Calculated properties

Compound & Space group & Functional & Magnetic moment per atom [Bohr magnetons per atom] \\
\hline
Ca$_{2}$YSbO$_{6}$ & P2$_{1}$/c & r2SCAN & 0.00 \\
CsHgAl2I8 & P-3 & r2SCAN+rVV10 & 0.00 \\
GaCrO3 & R-3 & r2SCAN+U & 0.00 \\
MnFe$_{6}$Al$_{3}$ & P2$_{1}$/m & r2SCAN & 1.78 \\